First-principles data

CaMgCuGa in C2/m by r2SCAN meta-GGA → field gradient Vzz (Ca) 2.72 ×10²¹ V/m², field gradient's asymmetry (Ca) 0.41, quadrupole coupling size (Ca) 2.68 MHz, highest NQR line (Ca) 0.564 MHz, field gradient Vzz (Mg) 0.69 ×10²¹ V/m², field gradient's asymmetry (Mg) 0.32
cubic Na4SrHg3F12 in Im-3 by r²SCAN shifted to the HSE06 gap → onset of direct absorption at 10 per μm 5.67 eV, direct absorption at 589 nm 0.00 per μm, efficiency of an ideal solar cell 0.5 μm thick by direct absorption 0.0 %
monoclinic V2GeO6(100) surface in C2/m, 20.6 Å film by vdW-DF2 → work function 6.33 eV
Fe2NbSi in Fm-3m by r2SCAN meta-GGA → net moment 0.00 μB/atom